Computed values

Calculations on Y6RhP2S3 (C2/m, no. 12) with r2SCAN yield a mean atoms-in-molecules (AIM) charge on Y of 1.79 e, a mean atoms-in-molecules (AIM) charge on Rh of -2.05 e, a mean atoms-in-molecules (AIM) charge on P of -1.99 e and a mean atoms-in-molecules (AIM) charge on S of -1.57 e. Calculations on HfRh4Zn2Al (P4/mmm, no. 123) with r2SCAN yield a mean atoms-in-molecules (AIM) charge on Hf of 1.74 e, a mean atoms-in-molecules (AIM) charge on Rh of -1.10 e, a mean atoms-in-molecules (AIM) charge on Zn of 0.36 e and a mean atoms-in-molecules (AIM) charge on Al of 1.95 e. With r2SCAN, we obtain for ordered Zr0.5Ti0.5N (I41/amd, no. 141) a mean atoms-in-molecules (AIM) charge on Zr of 2.06 e, a mean atoms-in-molecules (AIM) charge on Ti of 1.77 e and a mean atoms-in-molecules (AIM) charge on N of -1.92 e. Calculations on Y3Mg3PdSi2 (P-62m, no. 189) with r2SCAN yield a mean atoms-in-molecules (AIM) charge on Y of 1.58 e, a mean atoms-in-molecules (AIM) charge on Mg of 1.43 e, a mean atoms-in-molecules (AIM) charge on Pd of -3.75 e and a mean atoms-in-molecules (AIM) charge on Si of -2.64 e.